{"compound": "FePd8", "space_group": "I4/mmm", "method": "PBEsol", "minority-spin electron-phonon coupling constant λ": 0.35, "electron–phonon transport coupling constant λtr for minority-spin carriers": 0.39}
{"compound": "YNiAl", "space_group": "P-62m", "method": "r2SCAN", "dimensionless electron–phonon coupling (EPC) strength λ": 0.55, "share of the total EPC constant due to the three lowest-frequency phonon branches [%]": 26, "Tc [K]": 1.7, "anisotropic superconducting transition temperature [K]": 1.9, "superconducting transition temperature from the McMillan formula [K]": 2.0, "Allen–Dynes Tc [K]": 2.0}
{"compound": "RhIrAl2", "space_group": "Fm-3m", "method": "PBEsol + SOC", "dimensionless electron–phonon coupling (EPC) strength λ": 0.19, "share of the total EPC constant due to the three lowest-frequency phonon branches [%]": 49, "Tc [K]": 0.00, "anisotropic superconducting transition temperature [K]": 0.00, "electronic heat capacity coefficient renormalised by electron-phonon coupling [mJ/(K² mol of formula units)]": 4.3, "N(EF) for both spins [per eV per atom]": 0.38}
{"compound": "In2Te", "space_group": "P-3m1", "method": "r2SCAN", "dimensionless electron–phonon coupling (EPC) strength λ": 0.56, "share of the total EPC constant due to the three lowest-frequency phonon branches [%]": 46, "Tc [K]": 0.89, "anisotropic superconducting transition temperature [K]": 0.91, "superconducting transition temperature from the McMillan formula [K]": 1.0, "Allen–Dynes Tc [K]": 1.0}